Computed values

formula & symmetry & method & remark & formation energy [eV per atom] \\
\hline
tetragonal Pd7SnP2Te2 & I4/mmm & r²SCAN+SOC & doubtful: it includes the strain energy of another functional's geometry & -0.5 \\